1. SnHgCu₂Se₃S (#8): DFT (PBEsol) unit cell volume (Z = 2) 374.2 Å³